r2SCAN+D3(BJ)-ATM+SOC predicts that BaLaZn2Si2 in P-3m1, trigonal has a unit-cell volume (Z = 1) of 145.6 Å³ and a volume per atom of 24.27 Å³.
BLYP predicts that Ba3Bi2TeO9 in P-3c1, trigonal has a unit-cell volume (30 atoms) of 530.1 Å³.
SevenNet-0+D3(BJ) (machine-learned potential) gives InTe in R3m a unit-cell volume (hexagonal axes, 12 atoms) of 424.6 Å³.
r2SCAN-L predicts that NbS in P-6m2 has a unit-cell volume (Z = 1) of 31.46 Å³ and a volume per atom of 15.73 Å³.
DFT (PBE) gives Au4P2S6 in P-1, triclinic a unit-cell volume of 342.5 Å³ and a number of atoms in the cell of 12.
r2SCAN meta-GGA predicts that ZrPd6Pt in P4/mmm has a unit-cell volume of 124.2 Å³, a number of formula units Z of 1 and a volume per atom of 15.52 Å³.
HSE06 hybrid DFT gives LiNaBi2Ti4O12 in Amm2, orthorhombic a unit-cell volume of 513.7 Å³, a number of formula units Z of 2 and a volume per atom of 12.84 Å³.
HSE06 hybrid DFT predicts that Na2MoO2Se2 in C2/c, monoclinic (remark: doubtful: it relaxed to a cell whose proportions differ from the given one's by over 8%) has a unit-cell volume of 667.4 Å³ and a number of formula units Z of 4.
r2SCAN+rVV10 predicts that Cs2Be17FeHf18Te18 in C2, monoclinic has a unit-cell volume of 2794 Å³, a number of atoms in the cell of 112 and a volume per atom of 24.95 Å³.
PET-OMAD-S (machine-learned potential) predicts that WTi3C4 in R-3m, rhombohedral has a unit-cell volume (hexagonal axes) of 238.7 Å³ and a number of atoms in the cell of 24.
r2SCAN meta-GGA gives In3GaP3Sb in Pmm2, orthorhombic a unit-cell volume (8 atoms) of 210.3 Å³ and a volume per atom of 26.29 Å³.
r2SCAN meta-GGA gives Ca2U2N5 in Cmcm, orthorhombic a unit-cell volume (Z = 4) of 568.4 Å³.